First-principles data

Q: What does r2SCAN give for Mg5CuHg3 (P-62m)?
A: The total magnetic moment is 0.00 μB per formula unit.